According to r2SCAN, CuTa2Te4 (space group Pm) has a median-to-maximum ratio of the plasma frequencies along the three principal axes of 0.58, a total solar absorptance of a smooth, flat surface of 60 %, a localised surface plasmon Q factor (−ε1/ε2) for 1550 nm light of 0.00, a reflectivity at 1550 nm of 46 % and an absolute reflectance anisotropy between polarizations at 1550 nm of 27 points.

According to r²SCAN+rVV10, HfTe2(0001) [P-3m1] covered by PrB6(111) [Pm-3m] has a work of separation per unit area of 0.464 J/m^2, a shortest film–substrate distance of 3.06 angstrom and a Φ(PrB6) − Φ(HfTe2) of -0.905 eV.

At the HSE06 level, the (001) surface of La2In (space group Pnma) (9.8 Å film) shows a vacuum work function of 3.3 eV.

At the HSE06 level, an Al3CuGa2Y3(10-10) slab (space group P-62m, #189) (film 6.0 angstroms in thickness) (remark: doubtful: it includes the strain energy of another functional's geometry) shows a surface energy σ of 1.5 J/m^2.

At the r2SCAN level, Sr2MnGaO5 (space group Ima2) shows a ρ_calc of 5.27 g/cm3, a decomposition energy ΔEd (compound minus competing phases) of 1 meV per atom and a cohesive energy per atom of 5.27 eV per atom.

At the r2SCAN level, RhRuZr4 (space group P4/mmm, #123) shows a modulus of rigidity of 62.5 GPa, a Young modulus of 164 GPa, a Poisson's ratio of 0.31, a ρ_calc of 8.22 g/cm3, a bulk modulus (K) of 142 GPa and a universal anisotropic index of 0.12.

At the r²SCAN+rVV10 level, HfSe8Sn2Zr (space group P3m1, #156) shows an electron effective mass of 0.44 m₀.

At the r²SCAN+rVV10 level, BaBr6Tc (space group C2/m, #12) shows a cell volume per atom of 31 Å^3/atom.

According to r²SCAN+rVV10, H4Mg3O9Si2 (space group P31m, #157) has a hull distance of 0.0 meV per atom, a cohesive energy per atom of 5.24 eV per atom and a ρ_calc of 2.62 g/cm3. When it is measured, the density is 2.55 g/cm³ (lizardite).

At the HSE06 level, BiSbSc2Ti2 (space group Cmmm, #65) (remark: doubtful: it includes the strain energy of another functional's geometry) shows a ΔE vs. I4mm order of 1.515 meV per atom.

At the r²SCAN+rVV10 level, AlGaMgSe2Te2 (space group C2, #5) (calculated at 600 K) shows a lattice component of thermal conductivity (κl) of 2.6 W/mK, a lattice thermal conductivity κl in the absence of isotopic disorder of 2.7 W/mK, a κph with boundary scattering for 100 nm grains of 1.8 W/mK, a lattice thermal diffusivity αL of 1.8 mm²/s, a volumetric heat capacity at constant volume of 1.42 MJ/(m³ K) and a heat-capacity-weighted anharmonic linewidth (% of frequency) of 2.2.

According to r2SCAN, a CuGa2Li4S8Sb(101) slab (space group P-42m, #111) has a surface energy σ of 0.6 J/m^2.